LiRuZn<sub>2</sub> [#225] by PBE -> cell volume (Z = 4) 218.9 Å³
KBTiO<sub>4</sub> [#82] by PET-OMat-S (machine-learned potential) -> cell volume 212.7 Å³, number of atoms in the cell 14, volume per atom 15.19 Å³
LiCa<sub>2</sub>P [#194] by r2SCAN -> cell volume 209.4 Å³, number of atoms in the cell 8
Hf<sub>5</sub>P<sub>5</sub>O<sub>2</sub> [#12] by AM05 -> cell volume (Z = 2) 385.9 Å³
NaLiSnO<sub>3</sub> [#5] by SevenNet-0 (machine-learned potential) -> cell volume 336.8 Å³, number of formula units Z 4, volume per atom 14.03 Å³
GeBr<sub>2</sub>F<sub>10</sub> [#14] by r²SCAN+rVV10 -> cell volume (Z = 2) 369.5 Å³, volume per atom 14.21 Å³
Ti6CoP2 [P-62m] by r2SCAN -> cell volume (9 atoms) 131.9 Å³
Cu<sub>3</sub>NCl<sub>2</sub>I [#6] by LDA -> cell volume (Z = 1) 131.4 Å³
copper indium sulfide (CuInS<sub>2</sub>) [#12] by r2SCAN -> cell volume 182.2 Å³, number of atoms in the cell 8
Ag<sub>9</sub>Pt [#47] by r2SCAN -> cell volume (Z = 1) 170.1 Å³, volume per atom 17.01 Å³
LaCu<sub>2</sub>GeSi [#107] by r2SCAN -> cell volume (Z = 2) 175.4 Å³
antifluorite lithium telluride [#225] by PET-OMAD-S (machine-learned potential) -> cell volume (Z = 4) 268.0 Å³
Ti<sub>2</sub>CSb [#194] by HSE06 -> cell volume (8 atoms) 117.1 Å³
GdMo<sub>16</sub>O<sub>44</sub> [#1] by r²SCAN+U -> cell volume 955.3 Å³, number of atoms in the cell 61
Li<sub>2</sub>MnNb<sub>3</sub>O<sub>8</sub> [#160] by PBEsol -> cell volume (hexagonal axes, Z = 3) 474.8 Å³
InGaAl4As6 [C222] by PET-MAD-S 1.6+D3(BJ) (machine-learned potential) -> cell volume 561.2 Å³, number of formula units Z 2